{"formula": "(100)-oriented ordered GaAs0.75P0.25 surface", "sg": "P-43m", "case": "outermost layer a half layer of As, subsurface 2 Ga, from the bulk band edges", "xc": "HSE06 hybrid DFT", "valence band maximum below the vacuum level [eV]": 5.45}